{"compound": "ThRu3Si2", "space_group": "P6/mmm, no. 191", "method": "r²SCAN", "EFG tensor eigenvalue Vzz for Th [×10²¹ V/m²]": 44.6, "EFG asymmetry parameter η at the Th site": 0.00, "Th quadrupolar coupling constant CQ (absolute value) [MHz]": 3351, "highest nuclear quadrupole resonance frequency of thorium [MHz]": 1005, "EFG tensor eigenvalue Vzz for Ru [×10²¹ V/m²]": 7.95, "EFG asymmetry parameter η at the Ru site": 0.14}
{"compound": "HfZrPt4Zn2", "space_group": "P4/mmm, no. 123", "method": "r²SCAN", "DOS(EF) (with SOC) [per eV per atom]": 0.06, "SOC-corrected cohesive energy [eV atom⁻¹]": 5.34}
{"compound": "a-Te49Se46Si5", "method": "r2SCAN+rVV10", "remark": "a learned potential made the glass; its conductivities tend to be high", "κ_min (Cahill-Pohl, 300 K) [W m-1 K-1]": 0.22, "glass-limit thermal conductivity from Cahill's formula for T ≫ ΘD [W m-1 K-1]": 0.22, "longitudinal acoustic velocity [km s⁻¹]": 2.04, "S-wave velocity [km s⁻¹]": 1.06}
{"compound": "Ca2NiZn7", "space_group": "C222, no. 21", "system": "silver-on-zinc substitution (site 2 of 5), substituted fraction x = 1/21", "method": "PET-OMat-S (machine-learned potential)", "substitution energy [eV]": 0.04}
{"compound": "TlCd3(CO3)4", "space_group": "R32", "method": "r²SCAN", "energy separation to the next valence band of the same spin [eV]": 0.74}
{"compound": "AgZn2AlO4", "space_group": "I-42m", "system": "at 600 K", "method": "r²SCAN", "κL along a in a single 100 nm grain [W m-1 K-1]": 1.9, "grain-interior phonon thermal conductivity parallel to b at 100 nm grain size [W m-1 K-1]": 1.9, "intragranular κ_lat along the c axis (grain size 100 nm) [W m-1 K-1]": 1.5}
{"compound": "YTa2Si2", "space_group": "I4/mmm, no. 139", "method": "r²SCAN", "DOS(EF) (with SOC) [per eV per atom]": 0.33, "SOC-corrected cohesive energy [eV atom⁻¹]": 6.37}
{"compound": "Sr3Ga3SbSi2O14", "space_group": "P321, no. 150", "method": "r²SCAN", "number of electrons in occupied 5p states per Sb atom": 1.0, "band center ε_5p − E_VBM of occupied Sb states [eV]": -3.88, "number of electrons in occupied 3p states per Si atom": 0.9, "band center ε_3p − E_VBM of occupied Si states [eV]": -3.42, "number of electrons in occupied 2p states per O atom": 5.1, "band center ε_2p − E_VBM of occupied O states [eV]": -1.87}
{"compound": "Hf2Pd2InSb", "space_group": "I-42d", "system": "(100) surface, ending in half a plane of Pd over Hf2InSb", "method": "r²SCAN", "specific surface energy [J/m²]": 1.68}
{"compound": "HgC4N2H4Br2", "space_group": "C2/m, no. 12", "system": "electron carriers", "method": "HSE06 + spin-orbit coupling", "Seebeck coefficient (1e+18 cm⁻³ doping, 900 K) [μV K⁻¹]": -711, "Seebeck coefficient (1e+19 cm⁻³ doping, 900 K) [μV K⁻¹]": -513, "Seebeck coefficient (1e+20 cm⁻³ doping, 900 K) [μV K⁻¹]": -317, "Seebeck coefficient (1e+21 cm⁻³ doping, 900 K) [μV K⁻¹]": -136}
{"compound": "a-La2O3-HfO2-Al2O3 (27.6 mol% La2O3 and 21.6 mol% Al2O3, balance HfO2)", "method": "r2SCAN+rVV10", "remark": "a learned potential made the glass", "density ρ [g/cm^3]": 6.53}
{"compound": "La2MgSi2", "space_group": "P4/mbm, no. 127", "method": "r²SCAN", "bare intraband plasma frequency ħω_p [eV]": 2.41, "lowest principal unscreened plasma frequency [eV]": 2.30, "first (lowest) plasmon energy [eV]": 13.30, "total solar absorptance of an opaque surface [%]": 52, "luminous transmittance of a 10 nm thick film [%]": 20, "width of the photon-energy range with hyperbolic dispersion [eV]": 0.00}